Calculated properties

At the r²SCAN level, KSc2Br6 [P-31m] shows a volume of the unit cell of 303.9 Å³ and a number of atoms in the cell of 9. According to r²SCAN, DyCu4Al8 [I4/mmm] has a volume of the unit cell (Z = 2) of 388.2 Å³ and a volume per atom of 14.93 Å³. At the PBEsol level, Ti2ZrCoRh2 [I4mm] shows a volume of the unit cell of 354.6 Å³ and a number of atoms in the cell of 24. According to r²SCAN, La2InGe [Amm2] has a volume of the unit cell of 240.1 Å³, a number of atoms in the cell of 8 and a volume per atom of 30.01 Å³. At the r²SCAN+rVV10 level, KLi3S2 [P-3m1] shows a volume of the unit cell (6 atoms) of 107.5 Å³ and a volume per atom of 17.92 Å³. According to SevenNet-0 (machine-learned potential), CaYB2S6 [R-3] has a volume of the unit cell (hexagonal axes) of 689.8 Å³ and a number of atoms in the cell of 30. At the PBEsol level, LiZrNO [Pmmn] shows a volume of the unit cell (Z = 2) of 86.15 Å³. According to PBEsol, CsErO2 [R-3m] has a volume of the unit cell (hexagonal axes, 12 atoms) of 212.9 Å³. According to r²SCAN, Ti3Ni11H2 [Cmmm] has a volume of the unit cell of 323.5 Å³, a number of formula units Z of 2 and a volume per atom of 10.11 Å³. At the PBE level, rock-salt RbF [Fm-3m] shows a volume of the unit cell of 189.2 Å³ and a number of formula units Z of 4. At the LDA level, Pb3S2Cl2 [C2/m] shows a volume of the unit cell of 409.2 Å³ and a number of atoms in the cell of 14. At the r²SCAN level, Ba4Zn4Ge19 [R3c] shows a volume of the unit cell (hexagonal axes, 162 atoms) of 3749 Å³ and a volume per atom of 23.14 Å³. According to r²SCAN, CsRbCuF6 [C2] has a volume of the unit cell of 391.5 Å³ and a number of formula units Z of 2. According to HSE06, PdAu2In [P4/mmm] has a volume of the unit cell of 69.95 Å³ and a number of formula units Z of 1. At the PET-OMAD-S (machine-learned potential) level, Pb2GeSe3 [P-3m1] shows a volume of the unit cell of 155.9 Å³ and a number of atoms in the cell of 6. At the r²SCAN level, NaScSi2O6 [Pbcn] shows a volume of the unit cell of 456.4 Å³ and a number of atoms in the cell of 40.